{"compound": "filled skutterudite CeFe4Sb12", "method": "r2SCAN+DMFT at 600 K with a fixed double counting and no 4f levels on trivalent Ce", "magnetic-ion contribution to the states at the poorer edge of the DMFT gap (0 if there is no gap or a wide band sets it) [%]": 0.00}
{"compound": "Sr3MoO6", "space_group": "C2/m", "system": "conduction-band electrons", "method": "HSE06+SOC", "(PF/τ)_max (300 K, abs(S) ≥ 100 μV/K) [×10¹⁰ W/(m K² s)]": 14}